Computed values

r²SCAN run on Sr2PtGeN (No. 11) finished: bulk modulus = 55 GPa
r²SCAN run on Mg2ZnO3 (No. 164) finished: bulk modulus = 175 GPa
r²SCAN run on SrCuZnF6 (C2) finished: bulk modulus = 57 GPa
PBEsol run on LaAgZn2Al (No. 44) finished: bulk modulus = 81 GPa
r²SCAN run on Sr2ZnWO6 (P21/c) finished: bulk modulus = 151 GPa
r²SCAN run on Ba3In2(PO4)4 (No. 14) finished: bulk modulus = 58 GPa
r²SCAN run on Mo4GaAlC2 (No. 187) finished: bulk modulus = 203 GPa
PBEsol run on CaPt6B2 (No. 191) finished: bulk modulus = 187 GPa
SOGGA run on Pb3Se2S (Cmcm) finished: bulk modulus = 55 GPa
r²SCAN run on Rh4Ir5 (I4/mmm) finished: bulk modulus = 334 GPa
r²SCAN run on W2IrB2 (No. 127) finished: bulk modulus = 358 GPa
HSE06 run on Na3VTe4 (No. 217) finished: bulk modulus = 18 GPa
r²SCAN run on CaEuU2O8 (No. 166) finished: bulk modulus = 163 GPa
r2SCAN+U run on MnAl2(PO4)2(OH)2·8H2O (No. 2) finished: bulk modulus = 59 GPa
r²SCAN run on SrAgAs (No. 194) finished: bulk modulus = 55 GPa
r²SCAN run on NbFe4Au (No. 216) finished: bulk modulus = 162 GPa
r2SCAN+rVV10 run on RbC2N2I3 (No. 59) finished: bulk modulus = 11 GPa
r²SCAN run on Sc3Ir7Si4 (No. 12) finished: bulk modulus = 225 GPa
r2SCAN+rVV10 run on C13H5Cl4N2S (No. 2) finished: bulk modulus = 13 GPa
r²SCAN run on PdAuAl (No. 189) finished: bulk modulus = 156 GPa
r2SCAN+rVV10 run on C24H20N6O2 (No. 2) finished: bulk modulus = 16 GPa
r²SCAN run on AgCuAl2O4 (P-6m2) finished: bulk modulus = 181 GPa
r²SCAN run on Ag3O (No. 162) finished: bulk modulus = 113 GPa
r²SCAN run on NiCu (No. 8) finished: bulk modulus = 188 GPa